Computed values

YAlSi (space group Cmcm, #63) | r2SCAN+SOC (remark: The undoped crystal's own electrons and holes change the coefficient by 10 μV/K or more up to 10²¹ per cm³ at 300 K, up to 10²¹ at 600 K and up to 10²¹ at 900 K, and the second set's often at heavier doping and lower temperature too. Those values hang on the overlap, and on giving electrons and holes the same relaxation time. r2SCAN can close a real gap) | number density of carriers of each sign without doping at 300 K: 3.3e+21 per cm³ | number density of carriers of each sign without doping at 600 K: 3.3e+21 per cm³ | number density of carriers of each sign without doping at 900 K: 3.3e+21 per cm³